{"formula": "Hf3Re2Zn", "sg": "P4/mmm", "xc": "DFT (r2SCAN)", "density of states at the Fermi energy including spin-orbit interaction [per eV per atom]": 0.58}
{"formula": "La4CoSn2", "sg": "I4/mmm", "xc": "DFT (r2SCAN)", "density of states at the Fermi energy including spin-orbit interaction [per eV per atom]": 0.48}